With HSE06, we obtain for Cu$_{2}$NpSb$_{2}$O$_{4}$Se$_{2}$ (space group C2/m, no. 12) a calculated minimum direct band gap of 1.55 eV. With r2SCAN+rVV10 with HSE06 band edges, we obtain for W$_{3}$Se$_{4}$S$_{2}$ (space group P$\bar{6}$m2, no. 187) (remark: only lower bounds; The perfect crystal gains by a distortion that a defect or a carrier set off in another calculation, so it is probably unstable at 0 K, and these numbers are for the undistorted form) a p-type doping limit above the VBM of -2.43 eV and an n-type Fermi-level limit below the conduction band edge of -1.12 eV. With r2SCAN+U+rVV10, we obtain for PbVI$_{4}$ (space group C2/m, no. 12) a T$_{C}$ of 7.3 K, a mean-field transition temperature T$_{MF}$ of 32 K, a Θ$_{CW}$ of 32 K and a bandwidth of spin-wave excitations of 11 meV. With PBEsol, we obtain for Nb2W4Mo3 (space group P-3m1) an E$_{form}$ of -0.05 eV per atom. With r2SCAN, we obtain for Zr$_{2}$Cu$_{2}$In (space group P4/mbm, no. 127) an average QTAIM atomic volume of Zr of 15.3 Å^3, an average QTAIM atomic volume of Cu of 17.9 Å^3 and an average QTAIM atomic volume of In of 23.3 Å^3. With r2SCAN+rVV10, we obtain for NaSn(C$_{2}$O$_{4}$)F·H$_{2}$O (space group P$\bar{1}$, no. 2) an average QTAIM atomic volume of Na of 8.5 Å^3, an average QTAIM atomic volume of Sn of 24.9 Å^3, an average QTAIM atomic volume of H of 2.0 Å^3, an average QTAIM atomic volume of C of 4.8 Å^3, an average QTAIM atomic volume of O of 16.6 Å^3 and an average QTAIM atomic volume of F of 14.2 Å^3. With r2SCAN+D3, we obtain for Zr$_{3}$Al (space group Pm$\bar{3}$m, no. 221) a net magnetization of 0.00 μB/atom. Calculations on Sc4SiTe2Se (space group P2/m) with r2SCAN yield a wavelength at the reflectance minimum of 440 nm and a reflectance at the local minimum of the reflection spectrum of 31 %. Calculations on ScFe4Al8 (space group I4/mmm) with r2SCAN+DMFT at 600 K with a fixed double counting yield a magnetic-ion contribution to the states at the poorer edge of the DMFT gap (0 if there is no gap or a wide band sets it) of 0.00 %. With r2SCAN+rVV10, we obtain for P$\bar{3}$m1 HfTe$_{2}$(0001)/R$\bar{3}$m Pt$_{3}$Te$_{4}$(0001) a work of separation (WoS) of 0.460 J/m2, a minimum atom–atom distance between film and substrate of 3.81 Å and a work function of HfTe$_{2}$ minus that of Pt$_{3}$Te$_{4}$ of 0.106 eV. With r2SCAN, we obtain for Co$_{3}$Ga (space group Pmmn, no. 59) a R(450 nm) of 56 %, a R(550 nm) of 66 %, a R(633 nm) of 69 % and a R(650 nm) of 70 %. Calculations on Cs$_{2}$Mg$_{2}$Te$_{2}$Se (space group C2/m, no. 12) with r2SCAN+rVV10 shifted to the HSE06 gap yield a long-wavelength refractive index of 2.11, an ion-clamped dielectric constant of 4.46, a real part of the complex refractive index at 589 nm of 2.22, a birefringence in the long-wavelength limit of 0.046, a birefringence Δn at 589 nm of 0.059 and a constringence of 14. Calculations on ScAu$_{6}$Bi (space group P4/mmm, no. 123) with r2SCAN yield an E$_{form}$ of -0.24 eV per atom. Calculations on V$_{2}$Pd$_{3}$ (001) (space group I4/mmm, no. 139) (outermost layer Pd, subsurface V) with r2SCAN yield an outward displacement of the outermost Pd atoms relative to the slab centre of -0.05 Å. With r2SCAN, we obtain for Pd7SbP2 (space group I4/mmm) an imaginary part of the interband dielectric function at 3 eV of 12 and an imaginary part of the interband dielectric function at 5 eV of 7.4. Calculations on Mn$_{7}$Ge$_{3}$O$_{20}$ (space group Cm, no. 8) with r2SCAN (remark: the magnetic order is undecided) yield a highest magnetic moment on any atom of 2.54 Bohr magnetons, a magnetic polarization J of 0.10 T and a FM stabilisation energy against the most favourable competing order of -18 meV per magnetic atom. With PBEsol, we obtain for the point defect V$_{\mathrm{Sc}}^{0}$ (next to 3 In, 2 Sc and 3 Te) in Sc$_{10}$In$_{3}$Te$_{3}$ (space group P$\bar{6}$2m, no. 189) (32-atom cell) a density of electronic states g(E) within roughly 0.4 eV on either side of the Fermi level of 0.853 states/eV per atom. With HSE06, we obtain for Nb$_{5}$Ag (space group Cmmm, no. 65) (-1.5% uniaxial strain along [100]) a V/N of 17.7 Å³ per atom. Calculations on PbSWO6 (space group P3) with HSE06 (remark: without LO-TO splitting) yield a maximum zone-center phonon frequency (no LO-TO splitting) of 1032 cm⁻¹. With r2SCAN with spin–orbit coupling, we obtain for CB electrons in Li$_{4}$Ba$_{3}$Sb$_{4}$ (space group Immm, no. 71) (remark: The undoped crystal's own electrons and holes change the coefficient by 10 μV/K or more up to 10²⁰ per cm³ at 300 K, up to 10²⁰ at 600 K and up to 10²⁰ at 900 K, and the second set's often at heavier doping and lower temperature too. Those values, of which some even have their sign reversed, hang on the overlap, and on giving electrons and holes the same relaxation time. r2SCAN can close a real gap. HSE06 gives these bands a gap of 0.02 eV) a S (600 K, doping 1e+18 cm⁻³) of 3 μV/K, a S (600 K, doping 1e+19 cm⁻³) of 0 μV/K, a S (600 K, doping 1e+20 cm⁻³) of -30 μV/K and a S (600 K, doping 1e+21 cm⁻³) of -22 μV/K. Calculations on Ba$_{2}$YPuS$_{6}$ (space group P2$_{1}$/c, no. 14) with r2SCAN+rVV10 yield a magnitude of the Pu spin magnetic moment with spin-orbit coupling of 3.18 Bohr magnetons. Calculations on zinc-blende indium bismuthide with r2SCAN+rVV10 yield an electronic density of states at the Fermi level N(E$_{F}$) of 0.022 per eV per atom. Calculations on Dy on BAs(001) with r2SCAN yield an interfacial energy σ of -1.88 J/m2. Calculations on La$_{8}$RuAg$_{2}$N (space group P$\bar{1}$, no. 2) with r2SCAN yield a V/N of 30.1 Å³ per atom. With SG4, we obtain for V$_{5}$Ru (space group Cmmm, no. 65) (+0.75% biaxial strain in the (100) plane) a density of electronic states g(E) within roughly 0.2 eV on either side of the Fermi level of 0.996 states/eV per atom, a total energy per atom referenced to zero strain of 1.250 meV per atom and a mean in-plane normal stress in the tension-positive convention of 2.047 GPa. With r2SCAN, we obtain for Ag4TeO4(SO4) (space group Cc) a density of 6.23 g cm⁻³ and a cohesive energy (E$_{coh}$) of 3.62 eV per atom. Calculations on ZrV(PO$_{4}$)$_{2}$ (space group C2/m, no. 12) with r2SCAN+U (remark: without LO-TO splitting) yield a maximum zone-center phonon frequency (no LO-TO splitting) of 1222 cm⁻¹. With r2SCAN+rVV10, we obtain for hydrodresserite (BaAl$_{2}$(CO$_{3}$)$_{2}$(OH)$_{4}$·3H$_{2}$O) an elastic shear modulus of 24.3 GPa, a modulus of elasticity in tension of 62.5 GPa, a ν of 0.28, a density of 2.93 g cm⁻³, a bulk modulus of 44.2 GPa and a universal elastic anisotropy index of 2.6. When it is measured, the density is 2.8 g/cm³ (hydrodresserite, measured specific gravity). With r2SCAN with spin–orbit coupling, we obtain for CB electrons in CsNaS (space group P4/nmm, no. 129) a S (300 K, doping 1e+18 cm⁻³) of -479 μV/K, a S (300 K, doping 1e+19 cm⁻³) of -284 μV/K, a S (300 K, doping 1e+20 cm⁻³) of -118 μV/K and a S (300 K, doping 1e+21 cm⁻³) of -25 μV/K. With r2SCAN with spin–orbit coupling, we obtain for molybdenum trioxide (space group Pc, no. 7) a spin splitting of the valence band of 0.00 meV and a conduction-band spin splitting Δ$_{c}$ of 92 meV. Calculations on Np$_{2}$ClF$_{6}$ (space group Immm, no. 71) with r2SCAN+U yield a calculated fundamental gap including spin–orbit effects of 0.00 eV. Calculations on InAu$_{2}$Bi (space group Pm, no. 6) (at 8 GPa) with PET-OMat-S (machine-learned potential) (remark: doubtful: it relaxed to a cell whose proportions differ from the given one's by over 8%) yield a min. optical phonon freq. at Γ (imag. as negative) of 39.03 cm⁻¹.